Calculated properties

Compound	Method	Result
LuMg(100) (Pm-3m) grown on Al2O3(11-23) (R-3c)	r2SCAN+rVV10	shortest nearest-neighbor distance across the interface 2.21 Å; interface dipole Δ 0.60 eV
F-43m GaAs(110) on Cmm2 V2MoO8(010)	r2SCAN+rVV10	shortest nearest-neighbor distance across the interface 1.82 Å
BaTiO3(210) (P4mm) grown on Li3As(10-10) (P63/mmc)	r2SCAN+rVV10	shortest nearest-neighbor distance across the interface 1.76 Å
LaGa2(0001) (P6/mmm) grown on C(111) (Fd-3m)	r2SCAN+rVV10	shortest nearest-neighbor distance across the interface 2.53 Å
TaAs2(100) (C2/m) grown on SrTiO3(110) (Pm-3m)	r2SCAN+rVV10	shortest nearest-neighbor distance across the interface 1.89 Å; interface dipole Δ 0.984 eV
CuI(110) (F-43m) grown on Cu2O(110) (Pn-3m)	r2SCAN+rVV10	shortest nearest-neighbor distance across the interface 1.94 Å
Na(111) (Im-3m) grown on Si(111) (Fd-3m)	r2SCAN+rVV10	shortest nearest-neighbor distance across the interface 2.89 Å
Ru(10-10) (P63/mmc) grown on SiC(110) (F-43m)	r2SCAN+rVV10	shortest nearest-neighbor distance across the interface 1.99 Å; interface dipole Δ -0.40 eV
PdTe(10-10) (P63/mmc) grown on La2O3(110) (Ia-3)	r2SCAN+rVV10	shortest nearest-neighbor distance across the interface 2.02 Å; interface dipole Δ 2.37 eV
P4/mmm MnAl(001) on Fm-3m VN(100), fit 2	r2SCAN+rVV10	shortest nearest-neighbor distance across the interface 1.91 Å
SrHg(111) (Pm-3m) grown on SiO2(10-10) (P3221)	r2SCAN+rVV10	shortest nearest-neighbor distance across the interface 2.48 Å
Ag(100) (Fm-3m) grown on LiCl(100) (Fm-3m)	r2SCAN+rVV10	shortest nearest-neighbor distance across the interface 3.04 Å; interface dipole Δ 0.612 eV